At the DFT-r2SCAN level, Ta4InAlC2 in #187 shows a density of electronic states at εF of 0.38 per eV per atom. According to DFT-r2SCAN, HfVAl2 in #139 has a V/N of 16 Å³/atom. According to r2SCAN, against HSE06's band edges, F at an interstitial site in wurtzite-stannite Cu2HgGeS4 in #31 has a depth of the donor charge transition level from the CBM of 1.08 eV, an acceptor ionisation energy (EA − EV) of 0.10 eV and an ionization energy of the deepest defect level, measured from the nearer band edge of 0.10 eV. According to r2SCAN+rVV10, C2H4NaO6P in P2/c has an average Na Bader charge of 0.90 e, an average H Bader charge of 0.38 e, an average C Bader charge of 1.09 e, an average P Bader charge of 3.87 e and an average O Bader charge of -1.42 e.